formula	space group	theory	result
ordered Zr0.5Ti0.5RhBi	Pm	r2SCAN meta-GGA	occupation n_6s per Bi atom 1.6; DOS-weighted average of E − E_VBM over occupied Bi 6s states -11.46 eV; occupation n_6p per Bi atom 3.6; DOS-weighted average of E − E_VBM over occupied Bi 6p states -3.26 eV
C7H6ClNO5	P-1	r2SCAN+rVV10	occupation n_2p per C atom 2.5; DOS-weighted average of E − E_VBM over occupied C 2p states -4.80 eV; occupation n_1s per H atom 0.5; DOS-weighted average of E − E_VBM over occupied H 1s states -6.26 eV; occupation n_2p per O atom 4.6; DOS-weighted average of E − E_VBM over occupied O 2p states -3.77 eV
DyMgAg	P-62m	r2SCAN meta-GGA	occupation n_5d per Dy atom 2.3; occupied Dy 5d band center relative to the Fermi level -1.62 eV; occupation n_4d per Ag atom 9.8; occupied Ag 4d band center relative to the Fermi level -5.41 eV
Sc4CuZnAl2	R-3m	r2SCAN meta-GGA	occupation n_3p per Al atom 2.9; occupied Al 3p band center relative to the Fermi level -2.16 eV
V2RhGe	P21/m	r2SCAN meta-GGA	occupation n_4p per Ge atom 3.1; occupied Ge 4p band center relative to the Fermi level -4.15 eV
BaIn2GaSn	Imm2	r2SCAN meta-GGA	occupation n_5p per Ba atom 6.0; occupied Ba 5p band center relative to the Fermi level -14.51 eV; occupation n_5s per In atom 1.1; occupied In 5s band center relative to the Fermi level -5.97 eV; occupation n_5p per In atom 2.2; occupied In 5p band center relative to the Fermi level -3.29 eV
CrP4	C2/c	r2SCAN meta-GGA	occupation n_3d per Cr atom 5.3; occupied Cr 3d band center relative to the Fermi level -2.46 eV; occupation n_3p per P atom 3.4; occupied P 3p band center relative to the Fermi level -4.98 eV
Ti4Nb4Ir	I4/mmm	r2SCAN meta-GGA	occupation n_3d per Ti atom 2.8; occupied Ti 3d band center relative to the Fermi level -1.42 eV; occupation n_4d per Nb atom 4.4; occupied Nb 4d band center relative to the Fermi level -1.65 eV; occupation n_5d per Ir atom 8.0; occupied Ir 5d band center relative to the Fermi level -3.39 eV
C16H12N2O	P1	r2SCAN+rVV10	occupation n_2p per C atom 2.8; DOS-weighted average of E − E_VBM over occupied C 2p states -4.61 eV; occupation n_1s per H atom 0.7; DOS-weighted average of E − E_VBM over occupied H 1s states -5.12 eV; occupation n_2p per O atom 4.2; DOS-weighted average of E − E_VBM over occupied O 2p states -4.71 eV
fluorite hafnium oxide	-	r2SCAN meta-GGA	occupation n_5d per Hf atom 1.6; DOS-weighted average of E − E_VBM over occupied Hf 5d states -3.99 eV; occupation n_2p per O atom 5.0; DOS-weighted average of E − E_VBM over occupied O 2p states -2.86 eV
TaCoGa	P-62m	r2SCAN meta-GGA	occupation n_5d per Ta atom 4.1; occupied Ta 5d band center relative to the Fermi level -3.03 eV; occupation n_3d per Co atom 7.8; occupied Co 3d band center relative to the Fermi level -2.48 eV; occupation n_4s per Ga atom 1.1; occupied Ga 4s band center relative to the Fermi level -7.85 eV
Cu2Zn3Ga	C2/m	r2SCAN meta-GGA	occupation n_4p per Ga atom 3.2; occupied Ga 4p band center relative to the Fermi level -3.90 eV